First-principles data

Crystal; Symmetry; Theory; Result
LiGe10MoTe8Se4; P3m1; r2SCAN+rVV10; "volume of the conventional unit cell 600.7 Å³; number of formula units Z 1"
InCuAg2; Imm2, no. 44; DFT-r2SCAN; "volume of the conventional unit cell 135.1 Å³; number of atoms in the cell 8"
CuAgHPS4; P1; DFT-r2SCAN; "volume of the conventional unit cell 146.9 Å³; number of formula units Z 1; volume per atom 18.36 Å³"
CdCu2GeTe3Se; Cm, no. 8; HSE06+D3; volume of the conventional unit cell (Z = 2) 416.3 Å³
NbW; Cmmm, no. 65; PET-OMat-S (machine-learned potential); "volume of the conventional unit cell 68.34 Å³; number of atoms in the cell 4; volume per atom 17.08 Å³"
In2Ga2AsSb3; Pmm2; DFT-HSE06; volume of the conventional unit cell (8 atoms) 242.4 Å³
MgPdF6; R-3, no. 148; DFT-r2SCAN; volume of the conventional unit cell (hexagonal axes, Z = 3) 287.8 Å³
AlSr; P63/mmc, no. 194; DFT-r2SCAN; volume of the conventional unit cell (Z = 4) 297.7 Å³